Computed values

Crystal  Space group  Theory  Result
La$_3$Rh$_7$B$_2$  #139  r2SCAN  n(B 2p) per atom summed over filled states 2.3; centre of gravity of the occupied B 2p states with respect to the Fermi energy -4.29 eV
Pt2AuIn2  Immm  r2SCAN  n(Pt 5d) per atom summed over filled states 9.1; centre of gravity of the occupied Pt 5d states with respect to the Fermi energy -3.26 eV; n(Au 5d) per atom summed over filled states 9.6; centre of gravity of the occupied Au 5d states with respect to the Fermi energy -4.80 eV; n(In 5s) per atom summed over filled states 1.1; centre of gravity of the occupied In 5s states with respect to the Fermi energy -6.37 eV